Within r2SCAN, LiH2C5O4 (P-1, triclinic) is found to have a C_V at 50 K of 25 J/(mol K), a C_V at 100 K of 54 J/(mol K), a C_V at 200 K of 100 J/(mol K), a C_V at 298 K of 137 J/(mol K), a C_V at 600 K of 210 J/(mol K) and a C_V at 1000 K of 253 J/(mol K).

SrZnGa2Si (Imm2, orthorhombic) was studied in r2SCAN, where its ΔE_hull equals 29 meV atom⁻¹, its cohesive energy per atom equals 3.11 eV atom⁻¹, its N(E_F) equals 0.20 per eV per atom, its bare electronic specific heat coefficient γ equals 2.40 mJ/(mol K²) and its theoretical density equals 5.32 g/cc.

Within r2SCAN, PdPtZn (Cm, monoclinic) is found to have a ΔE_hull of 14 meV atom⁻¹, a cohesive energy per atom of 4.20 eV atom⁻¹, a N(E_F) of 0.47 per eV per atom, a bare electronic specific heat coefficient γ of 3.33 mJ/(mol K²), a theoretical density of 14.06 g/cc and a ΔH_f (incl. SOC) of -0.439 eV atom⁻¹.

Within PBEsol+DMFT, Rh5Sn (Cmmm, orthorhombic) is found to have an electronic specific heat coefficient C_el/T of 21.246 mJ/(mol K²).

Within r²SCAN+rVV10, amorphous Ge31As32Te37 (remark: a learned potential made the glass) is found to have a phonon entropy S_ph (T = 300 K) of 5.10 k_B per atom and an E_ZPE of 24.3 meV atom⁻¹.

AgGe2Te4 (P-42m, tetragonal) was studied in r²SCAN+rVV10, where its ΔE_hull equals 81 meV atom⁻¹, its cohesive energy per atom equals 3.02 eV atom⁻¹, its N(E_F) equals 0.42 per eV per atom, its bare electronic specific heat coefficient γ equals 6.86 mJ/(mol K²), its theoretical density equals 5.74 g/cc and its ΔH_f (incl. SOC) equals 0.027 eV atom⁻¹.

PdCuAg2 (P4/mmm, tetragonal) was studied in r2SCAN, where its ΔE_hull equals 70 meV atom⁻¹, its cohesive energy per atom equals 3.45 eV atom⁻¹, its N(E_F) equals 0.33 per eV per atom, its bare electronic specific heat coefficient γ equals 3.08 mJ/(mol K²) and its theoretical density equals 10.5 g/cc.

Within r2SCAN, Ba7In2P (C2/c, monoclinic) is found to have a ΔE_hull of 78 meV atom⁻¹, a cohesive energy per atom of 2.76 eV atom⁻¹, a N(E_F) of 0.25 per eV per atom, a bare electronic specific heat coefficient γ of 5.8 mJ/(mol K²) and a theoretical density of 4.56 g/cc.

Within r2SCAN, GaAlAsP (R3m, rhombohedral) is found to have an entropy of lattice vibrations at 50 K of 8.4 J/(mol K), an entropy of lattice vibrations at 100 K of 30.0 J/(mol K), an entropy of lattice vibrations at 200 K of 72.0 J/(mol K), an entropy of lattice vibrations at 298 K of 104.8 J/(mol K), an entropy of lattice vibrations at 600 K of 169.6 J/(mol K) and an entropy of lattice vibrations at 1000 K of 219.6 J/(mol K).

LaAu4Zn6 (P-6m2) was studied in r2SCAN, where its ΔE_hull equals 10 meV atom⁻¹, its cohesive energy per atom equals 2.83 eV atom⁻¹, its N(E_F) equals 0.41 per eV per atom, its bare electronic specific heat coefficient γ equals 10.7 mJ/(mol K²), its theoretical density equals 11.07 g/cc and its ΔH_f (incl. SOC) equals -0.445 eV atom⁻¹.

Within PBEsol+DMFT, dicobalt silicide (Co2Si) (Fm-3m, cubic) is found to have an electronic specific heat coefficient C_el/T of 16.923 mJ/(mol K²).

ScPd2Al3 (P6/mmm, hexagonal) was studied in r2SCAN, where its ΔE_hull equals 47 meV atom⁻¹, its cohesive energy per atom equals 4.64 eV atom⁻¹, its N(E_F) equals 0.38 per eV per atom, its bare electronic specific heat coefficient γ equals 5.40 mJ/(mol K²) and its theoretical density equals 5.65 g/cc.

Zr2NiSi (Pmmn, orthorhombic) was studied in PBEsol+DMFT, where its electronic specific heat coefficient C_el/T equals 10.556 mJ/(mol K²).

amorphous Co70B6P17C7 was studied in r2SCAN (remark: a learned potential made the glass), where its phonon entropy S_ph (T = 300 K) equals 3.04 k_B per atom and its E_ZPE equals 48.5 meV atom⁻¹.

BaLa3Ir (C2/m) was studied in r2SCAN, where its ΔE_hull equals 58 meV atom⁻¹, its cohesive energy per atom equals 4.56 eV atom⁻¹, its N(E_F) equals 0.85 per eV per atom, its bare electronic specific heat coefficient γ equals 10.05 mJ/(mol K²), its theoretical density equals 6.11 g/cc and its ΔH_f (incl. SOC) equals -0.356 eV atom⁻¹.

In3Se2 (R-3m, rhombohedral) was studied in r²SCAN+rVV10, where its ΔE_hull equals 40 meV atom⁻¹, its cohesive energy per atom equals 3.15 eV atom⁻¹, its N(E_F) equals 0.24 per eV per atom, its bare electronic specific heat coefficient γ equals 2.80 mJ/(mol K²) and its theoretical density equals 6.33 g/cc.

TlU2Se6 (Immm) was studied in r²SCAN+rVV10, where its ΔE_hull equals 0.0 meV atom⁻¹, its cohesive energy per atom equals 4.55 eV atom⁻¹, its N(E_F) equals 0.14 per eV per atom, its bare electronic specific heat coefficient γ equals 2.88 mJ/(mol K²), its theoretical density equals 7.87 g/cc and its ΔH_f (incl. SOC) equals -1.140 eV atom⁻¹.

Y2ZrZn (P4/mmm, tetragonal) was studied in r2SCAN, where its ΔE_hull equals 88 meV atom⁻¹, its cohesive energy per atom equals 3.97 eV atom⁻¹, its N(E_F) equals 0.70 per eV per atom, its bare electronic specific heat coefficient γ equals 6.64 mJ/(mol K²) and its theoretical density equals 5.49 g/cc.

TiSeTe (F-43m, cubic) was studied in r2SCAN, where its lowest zone-centre optic mode frequency (negative when imaginary) equals 77.78 1/cm, its coefficient of linear expansion at 300 K averaged over the three principal axes equals 14.68 10⁻⁶/K, its Grüneisen constant γ at 300 K equals 1.112, its Cp (300 K) equals 73.26 J/(mol K) and its entropy at 298.15 K equals 114.48 J/(mol K).

HfGeTe (P4/nmm, tetragonal) was studied in PBEsol, where its lowest zone-centre optic mode frequency (negative when imaginary) equals 77.38 1/cm, its coefficient of linear expansion at 300 K averaged over the three principal axes equals 10.13 10⁻⁶/K, its Grüneisen constant γ at 300 K equals 1.659, its Cp (300 K) equals 73.44 J/(mol K) and its entropy at 298.15 K equals 109.65 J/(mol K).

Sc2PdAu (P4/mmm, tetragonal) was studied in r2SCAN, where its ΔE_hull equals 8 meV atom⁻¹, its cohesive energy per atom equals 4.77 eV atom⁻¹, its N(E_F) equals 0.65 per eV per atom, its bare electronic specific heat coefficient γ equals 6.16 mJ/(mol K²), its theoretical density equals 8.76 g/cc and its ΔH_f (incl. SOC) equals -0.894 eV atom⁻¹.

Within r²SCAN+rVV10, Mg6PdBi3 (P2_1/m, monoclinic) is found to have a ΔE_hull of 141 meV atom⁻¹, a cohesive energy per atom of 2.54 eV atom⁻¹, a N(E_F) of 0.19 per eV per atom, a bare electronic specific heat coefficient γ of 4.4 mJ/(mol K²), a theoretical density of 5.68 g/cc and a ΔH_f (incl. SOC) of -0.230 eV atom⁻¹.

In the lab, BiNbO4 (phase not stated) shows a heat capacity of 121.3 J/(mol K) (298.15 K). Within r²SCAN, harmonic, at constant volume, BiNbO4 (Pnna) is found to have a C_V(298 K) from r2SCAN harmonic phonons of 117.6 J/(mol K).

the compound CoGa3 was studied in r2SCAN, where its ΔV/V on formation from the elements equals -10.42 %, its ΔH_f equals -75.08 kJ/mol and its energy relative to competing phases equals -39.56 kJ/mol.

TiNb4Sn (Cmmm, orthorhombic) was studied in r2SCAN, where its ΔE_hull equals 49 meV atom⁻¹, its cohesive energy per atom equals 5.76 eV atom⁻¹, its N(E_F) equals 0.68 per eV per atom, its bare electronic specific heat coefficient γ equals 9.54 mJ/(mol K²), its theoretical density equals 8.11 g/cc and its ΔH_f (incl. SOC) equals -0.149 eV atom⁻¹.

Measurements on Nb2CAs (P63/mmc) find a Sommerfeld coefficient of 4.72 mJ/(mol K²) (MAX phase, low-temperature heat capacity). Within r2SCAN, Nb2CAs MAX phase (P6_3/mmc, hexagonal) is found to have a Δ_SC of 0.15 meV, a relative spread of SC gap values of 29 %, a London penetration depth λ_L of 46 nm, a ξ of 620 nm, an electronic heat capacity coefficient renormalised by electron-phonon coupling of 4.5 mJ/(K² mol of formula units) and an electronic density of states N(E_F) for both spin directions of 0.33 per eV per atom.

Within r²SCAN, harmonic, Ba2Zn(PO4)2 (C2/m, monoclinic) is found to have a r2SCAN ratio of the top to the bottom of the first phonon gap (1 if gapless) of 1.1, a r2SCAN ZPE of 78.9 meV atom⁻¹ and a S_vib(298 K, r2SCAN) of 278 J/(mol K).

Within r2SCAN, Sc4Zn3Al (R-3m, rhombohedral) is found to have a ΔE_hull of 0.0 meV atom⁻¹, a cohesive energy per atom of 3.44 eV atom⁻¹, a N(E_F) of 0.70 per eV per atom, a bare electronic specific heat coefficient γ of 13.28 mJ/(mol K²) and a theoretical density of 4.47 g/cc.

Within r²SCAN, harmonic, Cu2In2SeS3 (C2, monoclinic) is found to have a r2SCAN ratio of the top to the bottom of the first phonon gap (1 if gapless) of 1.07, a r2SCAN ZPE of 32.7 meV atom⁻¹ and a S_vib(298 K, r2SCAN) of 278.4 J/(mol K).

Measurements on Ni3Bi2S2 (parkerite, Pmc21) find a density of 8.4 g/cm³. Within r2SCAN, Ni3Bi2S2 (R-3m) is found to have a ΔE_hull of 57 meV atom⁻¹, a cohesive energy per atom of 3.75 eV atom⁻¹, a N(E_F) of 0.41 per eV per atom, a bare electronic specific heat coefficient γ of 6.79 mJ/(mol K²), a theoretical density of 8.68 g/cc and a ΔH_f (incl. SOC) of -0.230 eV atom⁻¹.

Nb3B2 (P4/mbm, tetragonal) was studied in r2SCAN, where its C_V at 50 K equals 7.5 J/(mol K), its C_V at 100 K equals 36.5 J/(mol K), its C_V at 200 K equals 77.5 J/(mol K), its C_V at 298 K equals 97.5 J/(mol K), its C_V at 600 K equals 116.5 J/(mol K) and its C_V at 1000 K equals 121.5 J/(mol K).

Ta2Rh5Pt (Pbam) was studied in r2SCAN, where its ΔE_hull equals 0.0 meV atom⁻¹, its cohesive energy per atom equals 6.79 eV atom⁻¹, its N(E_F) equals 0.55 per eV per atom, its bare electronic specific heat coefficient γ equals 10.32 mJ/(mol K²), its theoretical density equals 15.24 g/cc and its ΔH_f (incl. SOC) equals -0.692 eV atom⁻¹.